Calculated properties

Within a thermal average over PBEsol's bands (fitted to HSE06's, with spin-orbit coupling), tetragonal Ba1 Br4 Cs2 (I-42d) is found to have a hole conductivity effective mass (HSE06 bands) of 2.696 mₑ.